Computed values

We ran r²SCAN+rVV10 on tetragonal Co1 H1 La1 Si1 (P4/nmm) and found that its formation enthalpy is -0.71 eV/atom.

When monoclinic Ge1 Ni4 Pt2 Si5 (Pm) is calculated with SevenNet-0 (machine-learned potential), the formation enthalpy is -0.46 eV/atom.

We ran DFT (r2SCAN) on CuPt-ordered InGaSb2 (R3m) and found that its formation enthalpy is -0.21 eV/atom.

We ran DFT (PBE) on rhombohedral P2 Th1 U1 (R-3m) and found that its formation enthalpy is -1.28 eV/atom.

When MoRu2Zn (Fm-3m) is calculated with DFT (r2SCAN), the formation enthalpy is -0.11 eV/atom.

We ran DFT (PBEsol) on rhombohedral Na5 O12 P3 Si1 (R-3) and found that its formation enthalpy is -2.31 eV/atom.

We ran LAK on HfMoSi4 (Cmme) (remark: doubtful: it includes the strain energy of another functional's geometry) and found that its formation enthalpy is -0.23 eV/atom.

When trigonal Mo1 S2 Se4 W2 (P3m1) is calculated with r²SCAN+D4, the formation enthalpy is -0.73 eV/atom.

When tetragonal Ca1 In2 La1 (I4/mmm) is calculated with DFT (PBE), the formation enthalpy is -0.51 eV/atom.

When Sr2LuSbO6 (R-3) is calculated with DFT (r2SCAN), the formation enthalpy is -2.95 eV/atom.

We ran HSEsol on tetragonal Ag1 Br6 Cs2 In1 (I-42m) and found that its formation enthalpy is -1.24 eV/atom.

When Zr2CCl2 (P-3m1) is calculated with DFT (r2SCAN), the formation enthalpy is -1.74 eV/atom.

We ran DFT (r2SCAN) on monoclinic Hf10 N12 Sc1 (C2/m) and found that its formation enthalpy is -1.95 eV/atom.

When TiMoVC2 (R3m) is calculated with DFT (PBEsol), the formation enthalpy is -0.55 eV/atom.

When orthorhombic Cu1 O2 Pb1 (Pmma) is calculated with DFT (r2SCAN), the formation enthalpy is -0.87 eV/atom.

When hexagonal Be1 Ir3 P2 Zr3 (P-62m) is calculated with DFT (r2SCAN), the formation enthalpy is -1.21 eV/atom.

When tetragonal Cd2 Te3 Zn1 (I-4m2) is calculated with PET-OMAD-S (machine-learned potential), the formation enthalpy is -0.38 eV/atom.

We ran DFT (r2SCAN) on orthorhombic Hf5 Ni1 Sb2 Tm1 (Amm2) and found that its formation enthalpy is -0.57 eV/atom.

When cubic Nb1 V1 (Pm-3m) is calculated with MACE-MPA-0 (machine-learned potential), the formation enthalpy is 0.05 eV/atom.

When cubic K1 La1 Mo2 O6 (Fm-3m) is calculated with DFT (r2SCAN), the formation enthalpy is -2.50 eV/atom.

We ran DFT (r2SCAN) on NaCuH3 (I4/mcm) and found that its formation enthalpy is -0.08 eV/atom.

We ran DFT (PBEsol) on rhombohedral K1 Te2 Y1 (R-3m) and found that its formation enthalpy is -1.39 eV/atom.

We ran DFT (r2SCAN) on rhombohedral Cu1 S1 (R-3m) and found that its formation enthalpy is -0.23 eV/atom. In experiments on Cu1 S1 (covellite, P63/mmc), the formation enthalpy is -53.1 kJ/mol (298.15 K).

We ran DFT (r2SCAN) on RbTaF6 (R-3) and found that its formation enthalpy is -3.51 eV/atom.